According to r2SCAN, YNiP in P6₃/mmc has an energy above the convex hull of 0.0 meV atom⁻¹, a cohesive energy of 5.39 eV per atom, a total density of states (TDOS) at EF of 0.53 per eV per atom, a bare Sommerfeld coefficient of 3.72 mJ/(mol K²) and a D_calc of 5.88 g/cm3.
At the r2SCAN+rVV10 level, K₃Ag₂Cl₆ in I4/mmm shows an energy above the convex hull of 21 meV atom⁻¹, a cohesive energy of 3.08 eV per atom, a total density of states (TDOS) at EF of 0.12 per eV per atom, a bare Sommerfeld coefficient of 3.1 mJ/(mol K²) and a D_calc of 2.98 g/cm3.
According to r2SCAN, Ba₂AuScO₄ in P4/mmm has a vib. entropy (50 K) of 29.6 J/(mol K), a vib. entropy (100 K) of 83.2 J/(mol K), a vib. entropy (200 K) of 170.4 J/(mol K), a vib. entropy (298 K) of 235.2 J/(mol K), a vib. entropy (600 K) of 362.4 J/(mol K) and a vib. entropy (1000 K) of 461.6 J/(mol K).
At the PBEsol+DMFT level, Co6BSi2 in P-62m shows a γ of 56.637 mJ/(mol K²).
According to PBEsol+DMFT, Cr2N in P63/mmc has a γ of 12.195 mJ/(mol K²).
According to r2SCAN+rVV10, Ba₂RhPd₃Bi₄ in P4̄m2 has an energy above the convex hull of 19 meV atom⁻¹, a cohesive energy of 4.02 eV per atom, a total density of states (TDOS) at EF of 0.59 per eV per atom, a bare Sommerfeld coefficient of 13.8 mJ/(mol K²), a D_calc of 9.87 g/cm3 and a formation energy with SOC of -0.607 eV per atom.
At the r2SCAN level, Ni₄AlSi₂ in P2₁/m shows an energy above the convex hull of 51 meV atom⁻¹, a cohesive energy of 5.01 eV per atom, a total density of states (TDOS) at EF of 0.40 per eV per atom, a bare Sommerfeld coefficient of 6.58 mJ/(mol K²) and a D_calc of 6.56 g/cm3.
At the r2SCAN level, ScHf₂P in Cmcm shows an energy above the convex hull of 51 meV atom⁻¹, a cohesive energy of 5.86 eV per atom, a total density of states (TDOS) at EF of 0.50 per eV per atom, a bare Sommerfeld coefficient of 4.68 mJ/(mol K²), a D_calc of 9.19 g/cm3 and a formation energy with SOC of -0.830 eV per atom.
At the PBEsol+DMFT level, Ta₅Mn₄Co in P4/mmm shows a γ of 32.59 mJ/(mol K²).
At the PBEsol+DMFT level, La2YNi2 in Cmmm shows a γ of 11.475 mJ/(mol K²).
According to r2SCAN, CsGa₃ in I4̄m2 has a constant-volume heat capacity at 50 K of 47.2 J/(mol K), a constant-volume heat capacity at 100 K of 77.6 J/(mol K), a constant-volume heat capacity at 200 K of 92.8 J/(mol K), a constant-volume heat capacity at 298 K of 96.4 J/(mol K), a constant-volume heat capacity at 600 K of 98.8 J/(mol K) and a constant-volume heat capacity at 1000 K of 99.6 J/(mol K).
At the r2SCAN level, V3Cr2Ru3 in Immm shows an energy above the convex hull of 53 meV atom⁻¹, a cohesive energy of 5.18 eV per atom, a total density of states (TDOS) at EF of 0.76 per eV per atom, a bare Sommerfeld coefficient of 14.40 mJ/(mol K²) and a D_calc of 8.75 g/cm3.
At the r2SCAN+rVV10 level, PdZrTe₂ in P2₁/c shows an energy above the convex hull of 23 meV atom⁻¹, a cohesive energy of 4.72 eV per atom, a total density of states (TDOS) at EF of 0.12 per eV per atom, a bare Sommerfeld coefficient of 1.16 mJ/(mol K²), a D_calc of 6.96 g/cm3 and a formation energy with SOC of -0.854 eV per atom.
According to PBEsol+DMFT, W2NbS6 in P-6m2 has a γ of 7.056 mJ/(mol K²).
According to r2SCAN+rVV10, amorphous Al₀.₄₁Mg₀.₂₇Hf₀.₁₈Si₀.₁₄Ox (remark: a learned potential made the glass) has a S_vib(300 K) of 1.88 k_B per atom and an energy of zero-point motion of 84.4 meV atom⁻¹.
According to r2SCAN+rVV10, amorphous Al₀.₇₁Si₀.₁₅Ca₀.₁₄Ox (remark: a learned potential made the glass) has a S_vib(300 K) of 1.73 k_B per atom and an energy of zero-point motion of 90.0 meV atom⁻¹.